DFT results

## TaNb2C2 [Immm]
r2SCAN results
elastic constant C11: 492 GPa
elastic constant C12: 117 GPa
elastic constant C13: 136 GPa
elastic constant C22: 503 GPa
elastic constant C23: 158 GPa
elastic constant C33: 396 GPa

## nickel cyanamide [P63/mmc]
r2SCAN results
energy above hull (E_hull): 48 meV/atom
atomisation energy per atom: 5.42 eV/atom
crystallographic density Dx: 4.18 g cm⁻³

## BaRh3Cu2 [P6/mmm]
r2SCAN results
EFG tensor eigenvalue Vzz for Ba: 5.38 ×10²¹ V/m²
η of the EFG at Ba: 0.00
magnitude of CQ(Ba): 30.7 MHz
maximum barium nuclear quadrupole resonance (NQR) frequency: 15.4 MHz
EFG tensor eigenvalue Vzz for Rh: -3.93 ×10²¹ V/m²
η of the EFG at Rh: 0.35

## Ba2CeCu2Te5 [C2/m]
HSE06 results
maximum absolute local magnetic moment on Ce (atomic-sphere integration): 1.00 Bohr magnetons

## ZrMoTiSe3Te3 [Cm]
rev-vdW-DF2 results
V/N: 25 Å³/atom

## Ir3Ni4 [Imm2]
r2SCAN results
crystallographic density Dx: 15.62 g cm⁻³
average nearest-neighbor distance: 2.502 Å
unit-cell edge length a: 2.641 Å
b: 3.632 Å
unit cell dimension c: 17.98 Å
⟨d⟩ from the Ni site to its 12 NNs: 2.580 Å

## Ta2SnS6 [P-1]
r2SCAN+D3(BJ) results
D(E) averaged from about 0.4 eV below to about 0.4 eV above EF: 0.307 states/eV per atom
ΔE relative to the C2/m configuration: 21.84 meV/atom

## Th3C2Br [P63/mmc]
r2SCAN results
crystallographic density Dx: 9.92 g cm⁻³
formation energy with respect to competing phases: 4 meV/atom
atomisation energy per atom: 6.53 eV/atom
density of states at the Fermi level: 0.63 per eV per atom